DFT results

Q: What does r2SCAN meta-GGA give for LiAsSe2 (Cc)?
A: The electric field gradient Vzz at Li is 0.066 ×10²¹ V/m², the electric field gradient asymmetry η at the lithium nucleus is 0.16, the Li NQCC (absolute value) is 0.064 MHz, the highest zero-field quadrupole resonance frequency of the Li nuclei is 0.032 MHz, the electric field gradient Vzz at As is -16.9 ×10²¹ V/m² and the electric field gradient asymmetry η at the arsenic nucleus is 0.37.

Task: estimate the r2SCAN meta-GGA result for BaCuF5 (C2/m, no. 12).
Answer: electric field gradient Vzz at Ba 5.20 ×10²¹ V/m², electric field gradient asymmetry η at the barium nucleus 0.98, Ba NQCC (absolute value) 29.7 MHz, highest zero-field quadrupole resonance frequency of the Ba nuclei 17.0 MHz, electric field gradient Vzz at Cu 9.99 ×10²¹ V/m² and electric field gradient asymmetry η at the copper nucleus 0.30

Q: What does r2SCAN+U+rVV10 give for Cs2CoAuI6 (Fmmm, no. 69)?
A: The electric field gradient Vzz at Cs is 0.22 ×10²¹ V/m², the Cs NQCC (absolute value) is 0.018 MHz, the highest zero-field quadrupole resonance frequency of the Cs nuclei is 0.004 MHz, the electric field gradient Vzz at Co is -6.09 ×10²¹ V/m² and the electric field gradient asymmetry η at the cobalt nucleus is 0.55.

Q: What does r2SCAN meta-GGA give for Pd5Cu6Zn (Immm, no. 71)?
A: The electric field gradient Vzz at Zn is 3.85 ×10²¹ V/m², the electric field gradient asymmetry η at the zinc nucleus is 0.27, the Zn NQCC (absolute value) is 11.4 MHz and the highest zero-field quadrupole resonance frequency of the Zn nuclei is 3.36 MHz.

Q: What does r2SCAN meta-GGA give for YRh2Ir3 (P6/mmm)?
A: The electric field gradient Vzz at Y is 7.29 ×10²¹ V/m², the electric field gradient asymmetry η at the yttrium nucleus is 0.00 and the electric field gradient asymmetry η at the rhodium nucleus is 0.00.

Q: What does r2SCAN meta-GGA give for YScO2Se (P21/m, no. 11)?
A: The electric field gradient Vzz at Se is 4.02 ×10²¹ V/m² and the electric field gradient asymmetry η at the selenium nucleus is 0.53.

Task: estimate the r2SCAN+rVV10 result for AuSnF6 (P-1, no. 2).
Answer: electric field gradient Vzz at Sn -16.2 ×10²¹ V/m² and electric field gradient asymmetry η at the tin nucleus 0.05

Task: estimate the r2SCAN meta-GGA result for Y2CoAu (P4/mmm).
Answer: electric field gradient Vzz at Y 0.65 ×10²¹ V/m², electric field gradient asymmetry η at the yttrium nucleus 0.00 and electric field gradient asymmetry η at the cobalt nucleus 0.00